Simulation summary

| Crystal | Symmetry | Theory | Result |
|---|---|---|---|
| CdIn$_{3}$SbTe$_{4}$ | No. 205 | r2SCAN+rVV10 | cell volume 2426 Å³; number of formula units Z 8 |
| AuGa$_{2}$AlSb$_{4}$ | No. 12 | HSE06 | cell volume 383.2 Å³; number of formula units Z 2 |
| RuO$_{2}$ | No. 136 | r2SCAN | volume of the unit cell (Z = 2) 62.35 Å³ |
| PbZn$_{4}$Se$_{5}$ | No. 119 | MS0 | cell volume V 510.0 Å³; number of atoms in the cell 20; volume per atom 25.50 Å³ |
| clausthalite (PbSe) | - | PET-MAD-S 1.6 (machine-learned potential) | volume of the unit cell (8 atoms) 236.8 Å³ |
| AlSi$_{3}$N$_{5}$ | No. 173 | r2SCAN | unit-cell volume (Z = 8) 752.4 Å³; volume per atom 10.45 Å³ |
| Si$_{3}$Ge | No. 115 | GFN1-xTB (tight binding) | unit-cell volume (4 atoms) 90.22 Å³ |
| ordered Ba0.5Ca0.5O | P4/mmm | HSE06 | conventional cell volume 71.81 Å³; number of atoms in the cell 4 |
| BaTa26W20As4 | P4/mmm | r2SCAN+rVV10 | cell volume (Z = 1) 898.1 Å³; volume per atom 17.61 Å³ |
| hexagonal close-packed Ru | - | PBE | unit-cell volume 27.59 Å³; number of atoms in the cell 2 |
| Mo$_{3}$CrAl$_{2}$C$_{2}$ | No. 156 | SevenNet-0 (machine-learned potential) | volume of the conventional unit cell 102.7 Å³; number of atoms in the cell 8 |
| Nb$_{11}$Cu | No. 71 | r2SCAN+rVV10 | cell volume V 417.2 Å³; number of formula units Z 2 |
| gaspéite (NiCO$_{3}$) | - | CHGNet 0.3.0 (machine-learned potential) | cell volume (hexagonal axes) 283.2 Å³; number of atoms in the cell 30 |
| L12 YAl$_{3}$ | No. 221 | PBEsol | cell volume (4 atoms) 75.24 Å³ |
| NaGeAs | No. 160 | MS1 | unit cell volume (hexagonal axes) 212.9 Å³; number of formula units Z 3; volume per atom 23.65 Å³ |
| In$_{4}$PAs$_{2}$Sb | No. 6 | PBEsol | conventional cell volume 232.4 Å³; number of atoms in the cell 8; volume per atom 29.05 Å³ |
| Nb11Ru | Immm | SevenNet-0 (machine-learned potential) | unit cell volume (24 atoms) 429.7 Å³; volume per atom 17.90 Å³ |
| Rb4KNaLi2Te4 | I-42m | HSE06 | unit cell volume 898.4 Å³; number of atoms in the cell 24; volume per atom 37.43 Å³ |
| Th6Mn23-type Y6Fe23 | Fm-3m | r2SCAN | unit cell volume (Z = 4) 1771 Å³ |
| BaLa$_{2}$Se$_{4}$ | No. 12 | HSEsol | cell volume V 504.1 Å³; number of formula units Z 2 |
| MgZn$_{3}$Y$_{2}$Si$_{4}$ | No. 69 | HSE12 | unit cell volume 726.0 Å³; number of atoms in the cell 40 |
| Ca2LuSbO6 | R-3 | r2SCAN | unit cell volume (hexagonal axes, 30 atoms) 391.2 Å³ |
| Ti$_{2}$Ge | No. 194 | r2SCAN | unit cell volume (Z = 2) 93.45 Å³ |
| WS$_{3}$ | No. 130 | rev-vdW-DF2 | cell volume (Z = 4) 390.2 Å³ |